PBE gives Au1 C2 Mn1 O6 in R3̄ a cell volume (hexagonal axes, Z = 3) of 338.5 Å³. r²SCAN+SOC predicts that Ta3WTi2C6 in P-3m1 has a unit-cell volume of 128.0 Å³ and a number of formula units Z of 1. MS-PBEl predicts that Mn1 Pb1 Y1 in P6₃/mmc has a volume of the conventional unit cell (6 atoms) of 142.7 Å³ and a volume per atom of 23.78 Å³. LAK predicts that SnSi9 in I-4m2 has a cell volume V (20 atoms) of 435.6 Å³ and a volume per atom of 21.78 Å³. r2SCAN predicts that Co7 Fe9 in Pm3̄m has a unit cell volume (16 atoms) of 183.0 Å³. LDA predicts that Hg1 S1 Se3 Zn3 in Cm has a unit cell volume (16 atoms) of 366.3 Å³. r2SCAN gives Sc2InY2N5 in Immm a unit cell volume of 260.9 Å³ and a number of formula units Z of 2. r²SCAN+rVV10 gives SrMgSn in Pnma a unit-cell volume of 350.9 Å³ and a number of atoms in the cell of 12. PBE predicts that pyrite-type MgTe2 in Pa-3 has a unit cell volume (Z = 4) of 359.2 Å³ and a volume per atom of 29.93 Å³. PBEsol gives rock salt SnSe in Fm3̄m a volume of the conventional unit cell of 208.6 Å³, a number of atoms in the cell of 8 and a volume per atom of 26.07 Å³. r2SCAN predicts that Al5 Rh4 Ta1 in P4/mmm has a unit cell volume of 138.7 Å³ and a number of formula units Z of 1. r²SCAN+rVV10 predicts that Bi3 Br4 Mg2 in P3 has a unit cell volume of 1136 Å³ and a number of atoms in the cell of 36. SevenNet-l3i5 (machine-learned potential) gives Ba2 S6 Ti1 Zr1 in Pmm2 a volume of the unit cell of 244.6 Å³ and a number of formula units Z of 1. r²SCAN+rVV10 predicts that Br3 Cl3 Li1 Na1 Sn2 in R3 has a unit cell volume (hexagonal axes) of 855.3 Å³ and a number of formula units Z of 3. PET-OMat-S (machine-learned potential) gives Cu1 Ni1 in R3̄m a unit cell volume (hexagonal axes) of 134.5 Å³, a number of formula units Z of 6 and a volume per atom of 11.21 Å³. r2SCAN gives Cu1 La2 Si1 in Amm2 a conventional cell volume (8 atoms) of 206.1 Å³.